Calculated properties

According to r²SCAN, monoclinic GeK2O2S (#12) has an average Bader charge of K of 0.85 e, an average Bader charge of Ge of 2.07 e, an average Bader charge of O of -1.33 e and an average Bader charge of S of -1.11 e.
At the r²SCAN level, tetragonal As2CuMnSr (#119) shows an average Bader charge of Sr of 1.46 e, an average Bader charge of Mn of 0.83 e, an average Bader charge of Cu of 0.09 e and an average Bader charge of As of -1.19 e.
According to r²SCAN, Ba2Pd4ZnSn3 (P-4m2) has an average Bader charge of Ba of 1.29 e, an average Bader charge of Pd of -0.81 e, an average Bader charge of Zn of 0.20 e and an average Bader charge of Sn of 0.16 e.
According to r²SCAN, tetragonal BGeNb4 (#124) has an average Bader charge of Nb of 0.65 e, an average Bader charge of Ge of -1.13 e and an average Bader charge of B of -1.48 e.
According to r²SCAN+rVV10, monoclinic F4O2Zn2 (#12) has an average Bader charge of Zn of 1.50 e, an average Bader charge of O of 0.00 e and an average Bader charge of F of -0.75 e.
According to r²SCAN+rVV10, monoclinic Cl8CsPd2 (#10) has an average Bader charge of Cs of 0.89 e, an average Bader charge of Pd of 0.97 e and an average Bader charge of Cl of -0.35 e.
According to r²SCAN, orthorhombic BeKP (#62) has an average Bader charge of K of 0.79 e, an average Bader charge of Be of 1.60 e and an average Bader charge of P of -2.39 e.
At the r²SCAN+rVV10 level, triclinic C11H9N3O (#2) shows an average Bader charge of C of 0.37 e, an average Bader charge of H of 0.12 e, an average Bader charge of O of -1.23 e and an average Bader charge of N of -1.30 e.
At the r²SCAN level, PdPtB (Pmn21) shows an average Bader charge of Pd of 0.02 e, an average Bader charge of Pt of -0.38 e and an average Bader charge of B of 0.36 e.
At the r²SCAN level, monoclinic Co2FeHf8 (#12) shows an average Bader charge of Hf of 0.80 e, an average Bader charge of Fe of -2.06 e and an average Bader charge of Co of -2.16 e.
At the r²SCAN level, beta1-AlCu3 shows an average Bader charge of Cu of -0.54 e and an average Bader charge of Al of 1.63 e.
According to r²SCAN, trigonal Cu8HfMg3 (#156) has an average Bader charge of Mg of 1.57 e, an average Bader charge of Hf of 1.37 e and an average Bader charge of Cu of -0.76 e.
At the r²SCAN level, Nb3V2Mo3 (Immm) shows an average Bader charge of Nb of 0.45 e, an average Bader charge of V of 0.39 e and an average Bader charge of Mo of -0.70 e.
At the r²SCAN level, Y6MgZn5 (Immm) shows an average Bader charge of Y of 1.41 e, an average Bader charge of Mg of 0.24 e and an average Bader charge of Zn of -1.74 e.
At the r²SCAN level, orthorhombic Al4Sc3 (#71) shows an average Bader charge of Sc of 1.28 e and an average Bader charge of Al of -0.96 e.
At the r²SCAN+rVV10 level, TlAuSe (Imma) shows an average Bader charge of Tl of 0.57 e, an average Bader charge of Au of -0.14 e and an average Bader charge of Se of -0.43 e.
According to r²SCAN+rVV10, orthorhombic AuLaSrTe3 (#62) has an average Bader charge of Sr of 1.49 e, an average Bader charge of La of 1.73 e, an average Bader charge of Au of -0.55 e and an average Bader charge of Te of -0.89 e.
According to r²SCAN+rVV10, C4H4Ag2O4S (P21/c) has an average Bader charge of Ag of 0.62 e, an average Bader charge of H of 0.11 e, an average Bader charge of C of 0.80 e, an average Bader charge of O of -1.24 e and an average Bader charge of S of 0.07 e.
According to r²SCAN, Bi2Ti3(PO4)6 (R3) has an average Bader charge of Bi of 2.11 e, an average Bader charge of Ti of 2.44 e, an average Bader charge of P of 3.89 e and an average Bader charge of O of -1.45 e.
According to r²SCAN, triclinic Cd2MgO8P2 (#2) has an average Bader charge of Mg of 1.78 e, an average Bader charge of Cd of 1.43 e, an average Bader charge of P of 3.87 e and an average Bader charge of O of -1.55 e.
According to r²SCAN+rVV10, triclinic C10H12Nd2O14 (#2) has an average Bader charge of Nd of 2.35 e, an average Bader charge of H of 0.26 e, an average Bader charge of C of 1.02 e and an average Bader charge of O of -1.29 e.
At the r²SCAN level, LiCa2Zn2P3 (P63/mmc) shows an average Bader charge of Li of 0.84 e, an average Bader charge of Ca of 1.43 e, an average Bader charge of Zn of 0.64 e and an average Bader charge of P of -1.66 e.
At the r²SCAN level, rhombohedral Ir3Mg2Sn2 (#166) shows an average Bader charge of Mg of 1.59 e, an average Bader charge of Ir of -1.53 e and an average Bader charge of Sn of 0.71 e.
At the r²SCAN level, monoclinic Ba3O9Ru2Sr (#15) shows an average Bader charge of Ba of 1.62 e, an average Bader charge of Sr of 1.58 e, an average Bader charge of Ru of 2.06 e and an average Bader charge of O of -1.17 e.
According to r²SCAN+rVV10, tetragonal Bi4CaSrZn2 (#107) has an average Bader charge of Sr of 1.37 e, an average Bader charge of Ca of 1.39 e, an average Bader charge of Zn of 0.16 e and an average Bader charge of Bi of -0.77 e.
According to r²SCAN+U, orthorhombic Cu3NiO6 (#65) has an average Bader charge of Cu of 1.39 e, an average Bader charge of Ni of 1.45 e and an average Bader charge of O of -0.94 e.
At the r²SCAN level, tetragonal HKNa2O2 (#107) shows an average Bader charge of K of 0.81 e, an average Bader charge of Na of 0.83 e, an average Bader charge of O of -1.52 e and an average Bader charge of H of 0.59 e.
According to r²SCAN, tetragonal Au2Cu4Pt (#139) has an average Bader charge of Pt of -0.55 e, an average Bader charge of Cu of 0.33 e and an average Bader charge of Au of -0.39 e.
According to r²SCAN, orthorhombic FGdO4S (#62) has an average Bader charge of Gd of 2.36 e, an average Bader charge of S of 4.13 e, an average Bader charge of O of -1.43 e and an average Bader charge of F of -0.78 e.
At the r²SCAN level, Rb2TlNpO6 (I4/mmm) shows an average Bader charge of Rb of 0.87 e, an average Bader charge of Tl of 1.61 e, an average Bader charge of Np of 2.92 e and an average Bader charge of O of -1.04 e.
According to r²SCAN+U, Ba3Ti4O9 (C2) has an average Bader charge of Ba of 1.52 e, an average Bader charge of Ti of 2.00 e and an average Bader charge of O of -1.40 e.
According to r²SCAN+U, tetragonal Br5Cs2OU (#107) has an average Bader charge of Cs of 0.88 e, an average Bader charge of U of 2.46 e, an average Bader charge of O of -0.97 e and an average Bader charge of Br of -0.65 e.